First-principles data

r2SCAN meta-GGA gives La₂SeSF₂ in P4mm a field gradient Vzz (F) of 0.65 ×10²¹ V/m² and a field gradient's asymmetry (F) of 0.18.
r2SCAN meta-GGA gives Ni₁₄GaSi in P4/mmm a field gradient Vzz (Ga) of -0.29 ×10²¹ V/m², a field gradient's asymmetry (Ga) of 0.00, a quadrupole coupling size (Ga) of 1.20 MHz, a highest NQR line (Ga) of 0.601 MHz, a field gradient Vzz (Si) of -0.26 ×10²¹ V/m² and a field gradient's asymmetry (Si) of 0.00.
r2SCAN meta-GGA predicts that TiNb₂ in C2/m has a field gradient Vzz (Ti) of -1.18 ×10²¹ V/m², a field gradient's asymmetry (Ti) of 0.32, a quadrupole coupling size (Ti) of 7.08 MHz and a highest NQR line (Ti) of 1.50 MHz.
r2SCAN meta-GGA gives HfZr₂Au₆ in C2/m a field gradient Vzz (Hf) of 3.14 ×10²¹ V/m², a quadrupole coupling size (Hf) of 256 MHz, a highest NQR line (Hf) of 52.5 MHz, a field gradient Vzz (Zr) of 3.90 ×10²¹ V/m² and a field gradient's asymmetry (Zr) of 0.07.
r2SCAN meta-GGA predicts that BaZn₃Al₃ in P2₁/m has a field gradient Vzz (Ba) of 3.52 ×10²¹ V/m², a field gradient's asymmetry (Ba) of 0.04, a quadrupole coupling size (Ba) of 20.1 MHz and a highest NQR line (Ba) of 10.0 MHz.
r2SCAN meta-GGA predicts that La₂Ir₄GeAs₃ in P-4m2 has a field gradient Vzz (La) of -2.75 ×10²¹ V/m², a field gradient's asymmetry (La) of 0.31, a quadrupole coupling size (La) of 13.7 MHz, a highest NQR line (La) of 2.91 MHz, a field gradient Vzz (Ge) of -6.99 ×10²¹ V/m² and a field gradient's asymmetry (Ge) of 0.00.
r2SCAN+rVV10 predicts that VSBr in P2₁/m has a field gradient Vzz (V) of 3.52 ×10²¹ V/m², a field gradient's asymmetry (V) of 0.41, a quadrupole coupling size (V) of 4.42 MHz, a highest NQR line (V) of 0.931 MHz, a field gradient Vzz (S) of -3.32 ×10²¹ V/m² and a field gradient's asymmetry (S) of 0.19.
r2SCAN meta-GGA predicts that Cu₂Cd₃P₁₀ in R3m has a field gradient Vzz (Cd) of -5.65 ×10²¹ V/m² and a field gradient's asymmetry (Cd) of 0.56.
r2SCAN meta-GGA predicts that Ta₄MnNi in I422 has a field gradient Vzz (Ta) of 9.07 ×10²¹ V/m², a field gradient's asymmetry (Ta) of 0.13, a quadrupole coupling size (Ta) of 695 MHz, a highest NQR line (Ta) of 149 MHz, a field gradient Vzz (Mn) of 0.23 ×10²¹ V/m² and a field gradient's asymmetry (Mn) of 0.00.
r2SCAN meta-GGA gives ZnAlF5·2H2O in Imma a field gradient Vzz (H) of 3.71 ×10²¹ V/m², a field gradient's asymmetry (H) of 0.15, a quadrupole coupling size (H) of 0.256 MHz and a highest NQR line (H) of 0.202 MHz.
r2SCAN meta-GGA predicts that Cs3(HSeO4)(SeO4) in P21/m has a field gradient Vzz (H) of 1.69 ×10²¹ V/m², a field gradient's asymmetry (H) of 0.28, a quadrupole coupling size (H) of 0.117 MHz and a highest NQR line (H) of 0.096 MHz.
r2SCAN+rVV10 gives Cs₃LaDy₂Se₆ in C2/m a field gradient Vzz (La) of 5.35 ×10²¹ V/m², a field gradient's asymmetry (La) of 0.07, a quadrupole coupling size (La) of 26.6 MHz and a highest NQR line (La) of 5.71 MHz.
r2SCAN meta-GGA gives MnFe₂InC in C2/m a field gradient Vzz (In) of -4.45 ×10²¹ V/m², a field gradient's asymmetry (In) of 0.43, a quadrupole coupling size (In) of 83.0 MHz, a highest NQR line (In) of 13.6 MHz, a field gradient Vzz (C) of 0.21 ×10²¹ V/m² and a field gradient's asymmetry (C) of 0.44.
r2SCAN meta-GGA gives Fe4Pd15Bi in P4/mmm a field gradient Vzz (Bi) of 10.6 ×10²¹ V/m², a field gradient's asymmetry (Bi) of 0.00, a quadrupole coupling size (Bi) of 108 MHz and a highest NQR line (Bi) of 18.0 MHz.
r2SCAN+U gives NpSnBr₆ in P-31c a field gradient Vzz (Sn) of -0.099 ×10²¹ V/m², a field gradient's asymmetry (Sn) of 0.00, a field gradient Vzz (Br) of 18.4 ×10²¹ V/m², a field gradient's asymmetry (Br) of 0.47, a quadrupole coupling size (Br) of 137 MHz and a highest NQR line (Br) of 71.1 MHz.
r2SCAN meta-GGA gives Ca3Ag in Cmcm a field gradient Vzz (Ag) of 3.67 ×10²¹ V/m² and a field gradient's asymmetry (Ag) of 0.32.